First-principles data

Formula & Space group & Functional & Unit-cell volume (22 atoms) [Å³] & Volume per atom [Å³] \\
\hline
La$_2$Hf$_2$O$_7$ (lanthanum hafnate) & C2/m & r²SCAN+D3(BJ)-ATM & 394.7 & 17.94 \\